Calculated properties

Holes in Mg3HgS4 (Pmn21) was studied in HSE06 with spin–orbit coupling, where its maximum S²σ/τ at 300 K equals 13 ×10¹⁰ W/(m K² s), its maximum S²σ/τ at 600 K equals 30 ×10¹⁰ W/(m K² s) and its maximum S²σ/τ at 900 K equals 39 ×10¹⁰ W/(m K² s). Within HSE06 with spin–orbit coupling, electrons in Ba2TiS4 (Pnma) is found to have a maximum S²σ/τ at 600 K of 8.2 ×10¹⁰ W/(m K² s). Within r2SCAN with spin–orbit coupling, holes in Sr3AlO4F (I4/mcm) is found to have a maximum S²σ/τ at 300 K of 18 ×10¹⁰ W/(m K² s), a maximum S²σ/τ at 600 K of 33 ×10¹⁰ W/(m K² s) and a maximum S²σ/τ at 900 K of 37 ×10¹⁰ W/(m K² s). Within r2SCAN with spin–orbit coupling, holes in AgGaSeS (I212121) (remark: The undoped crystal's own electrons and holes change the coefficient by 10 μV/K or more up to 10¹⁸ per cm³ at 900 K, and the second set's often at heavier doping and lower temperature too. Those values hang on the gap, and on giving electrons and holes the same relaxation time. r2SCAN usually makes a gap too narrow. HSE06 gives these bands a gap of 1.83 eV) is found to have a maximum S²σ/τ at 300 K of 21 ×10¹⁰ W/(m K² s), a maximum S²σ/τ at 600 K of 38 ×10¹⁰ W/(m K² s) and a maximum S²σ/τ at 900 K of 46 ×10¹⁰ W/(m K² s). Holes in Bi2MgHfO6 (R3) was studied in HSE06 with spin–orbit coupling, where its maximum S²σ/τ at 300 K equals 29 ×10¹⁰ W/(m K² s), its maximum S²σ/τ at 600 K equals 39 ×10¹⁰ W/(m K² s) and its maximum S²σ/τ at 900 K equals 39 ×10¹⁰ W/(m K² s). Electrons in GaAlP2 (R3m) was studied in HSE06 with spin–orbit coupling, where its maximum S²σ/τ at 300 K equals 12 ×10¹⁰ W/(m K² s), its maximum S²σ/τ at 600 K equals 36 ×10¹⁰ W/(m K² s) and its maximum S²σ/τ at 900 K equals 78 ×10¹⁰ W/(m K² s). Electrons in OsAl2 (I4/mmm) was studied in HSE06 with spin–orbit coupling, where its maximum S²σ/τ at 300 K equals 29 ×10¹⁰ W/(m K² s), its maximum S²σ/τ at 600 K equals 76 ×10¹⁰ W/(m K² s) and its maximum S²σ/τ at 900 K equals 120 ×10¹⁰ W/(m K² s). Electrons in HgGa4As4Se (R3m) was studied in r2SCAN with spin–orbit coupling (remark: The undoped crystal's own electrons and holes change the coefficient by 10 μV/K or more up to 10¹⁸ per cm³ at 900 K, and the second set's often at heavier doping and lower temperature too. Those values hang on the gap, and on giving electrons and holes the same relaxation time. r2SCAN usually makes a gap too narrow. HSE06 gives these bands a gap of 0.90 eV), where its maximum S²σ/τ at 300 K equals 0.78 ×10¹⁰ W/(m K² s), its maximum S²σ/τ at 600 K equals 2.7 ×10¹⁰ W/(m K² s) and its maximum S²σ/τ at 900 K equals 11 ×10¹⁰ W/(m K² s). Within HSE06 with spin–orbit coupling, holes in NaLi2PO4 (Pnma) (remark: The holes are so heavy that they may hop rather than move in bands, which the calculation assumes) is found to have a maximum S²σ/τ at 300 K of 15 ×10¹⁰ W/(m K² s). Within r2SCAN with spin–orbit coupling, electrons in MgHg2Te3 (Cc) (remark: The undoped crystal's own electrons and holes change the coefficient by 10 μV/K or more up to 10¹⁸ per cm³ at 900 K, and the second set's often at heavier doping and lower temperature too. Those values hang on the gap, and on giving electrons and holes the same relaxation time. r2SCAN usually makes a gap too narrow. HSE06 gives these bands a gap of 0.77 eV) is found to have a maximum S²σ/τ at 300 K of 0.91 ×10¹⁰ W/(m K² s), a maximum S²σ/τ at 600 K of 2.5 ×10¹⁰ W/(m K² s) and a maximum S²σ/τ at 900 K of 4.8 ×10¹⁰ W/(m K² s). Electrons in ZnBeS2 (Pmc21) was studied in r2SCAN with spin–orbit coupling, where its maximum S²σ/τ at 300 K equals 13 ×10¹⁰ W/(m K² s), its maximum S²σ/τ at 600 K equals 44 ×10¹⁰ W/(m K² s) and its maximum S²σ/τ at 900 K equals 86 ×10¹⁰ W/(m K² s). Electrons in perovskite strontium hafnium sulfide was studied in HSE06 with spin–orbit coupling, where its maximum S²σ/τ at 300 K equals 19 ×10¹⁰ W/(m K² s), its maximum S²σ/τ at 600 K equals 46 ×10¹⁰ W/(m K² s) and its maximum S²σ/τ at 900 K equals 71 ×10¹⁰ W/(m K² s).